1. Ba2Mn2S5 (space group C2/m): DFT (r2SCAN) average atomic basin volume of barium from Bader analysis 26.8 Å3, average atomic basin volume of manganese from Bader analysis 11.2 Å3, average atomic basin volume of sulfur from Bader analysis 28.7 Å3
2. trigonal At1 Bi1 Ni1 O6 (space group P-31c): r2SCAN+U spacing between the uppermost valence band and the next one of like spin 0.34 eV
3. trigonal Al1 In2 N3 (space group P-3m1): DFT (r2SCAN) lowest zone-center optical phonon frequency (negative if imaginary) 115.9 cm-1, lattice thermal conductivity (κ_xx + κ_yy + κ_zz)/3 at 300 K 8.203 W/(m K), κ_L perpendicular to c at 300 K 7.814 W/(m K), κ_ph ∥ c at 300 K 8.981 W/(m K), mean κ_lat of the monoisotopic crystal at T = 300 K 8.209 W/(m K)
4. BaSrMgWO6 (space group F-43m): DFT (r2SCAN) net spin moment 0.00 Bohr magnetons per atom
5. tetragonal Cu8 Ga4 Y1 (space group I4/mmm): DFT (r2SCAN) per-atom electron population of the occupied Y(4d) states 2.3, occupied Y 4d band centre relative to E_F -2.56 eV, per-atom electron population of the occupied Cu(3d) states 9.7, occupied Cu 3d band centre relative to E_F -3.30 eV, per-atom electron population of the occupied Ga(4s) states 1.1, occupied Ga 4s band centre relative to E_F -7.63 eV
6. monoclinic Ge3 S1 Se2 (space group C2/m): r2SCAN with spin–orbit coupling (remark: The undoped crystal's own electrons and holes change the coefficient by 10 μV/K or more up to 10¹⁸ per cm³ at 300 K, up to 10¹⁹ at 600 K and up to 10¹⁹ at 900 K, and the second set's often at heavier doping and lower temperature too. Those values hang on the overlap, and on giving electrons and holes the same relaxation time. r2SCAN can close a real gap. HSE06 gives these bands a gap of 0.15 eV) smallest principal value of intrinsic σ/τ at 300 K 0.80 ×10¹⁸ per Ω m s, smallest principal value of intrinsic σ/τ at 600 K 2.9 ×10¹⁸ per Ω m s, smallest principal value of intrinsic σ/τ at 900 K 6.5 ×10¹⁸ per Ω m s
7. orthorhombic CrO₃ (chromium trioxide) (space group Ama2), phosphorus-on-chromium substitution: r2SCAN+rVV10 with HSE06 band edges zero-phonon line energy E_ZPL for capture of a hole by the defect with charge -1 2.28 eV, relaxation energy E_rel (hole capture, initial charge -1) 0.74 eV, mean phonon energy E_ph for capture of a hole by the -1 charge state 76 meV, classical barrier ΔE_b for non-radiative hole capture in the -1 charge state 0.79 eV, luminescence band maximum for radiative capture of a hole by the defect with charge -1 1.53 eV, full width at half maximum of the emission band at 300 K for hole capture at charge -1 0.59 eV
8. Sc2Au2Zn3 (space group C2/m): DFT (r2SCAN) B_0 108 GPa
9. tetragonal Co3 Ni4 V1 (space group I4/mmm): r2SCAN with spin–orbit coupling spin magnetization 0.89 T
10. trigonal Br1 I2 Rb3 (space group P-3m1): r2SCAN+rVV10 per-atom electron population of the occupied Rb(4p) states 6.0, VBM-referenced center of mass of the occupied Rb 4p partial DOS -9.37 eV, per-atom electron population of the occupied I(5p) states 5.7, VBM-referenced center of mass of the occupied I 5p partial DOS -0.43 eV, per-atom electron population of the occupied Br(4p) states 5.8, VBM-referenced center of mass of the occupied Br 4p partial DOS -1.03 eV
11. monoclinic Mn1 N1 Zn1 (space group Cm): DFT (r2SCAN) maximum ρλ over the transport axes 41.5 ×10⁻¹⁶ Ω m²
12. orthorhombic CsBF₄ (cesium tetrafluoroborate) (space group Pnma), fluorine vacancy, Wyckoff 4c, x = 0.4, y = 0.25, z = 0.84, in the chemical potential limit that most favors the defect: r2SCAN with HSE06 band edges ΔH_f (E_F = E_VBM + E_g/2) 0.04 eV
13. Y2Cr2O7 (space group Fd-3m): DFT (r2SCAN) cell volume per atom 11.2 Å³ per atom
14. orthorhombic Cr1 Mo1 V3 (space group Cmcm): DFT (r2SCAN) (remark: doubtful) average nearest-neighbor distance 2.548 angstrom
15. tetragonal VP (vanadium phosphide) (space group I4₁md): DFT (r2SCAN) density 5.16 g/cm3, energy above the convex hull of competing phases 28 meV/atom, cohesive energy E_c 4.92 eV per atom, N(E_F) 0.13 per eV per atom [lab value: VP (P63/mmc): density = 5 g/cm³ (X-ray)]
16. melilite-type Y₂Be₂GeO₇, (201) slab, terminated by a half-occupied layer of O, with a half-occupied layer of O and O beneath: DFT (r2SCAN) surface energy 1.37 J m⁻²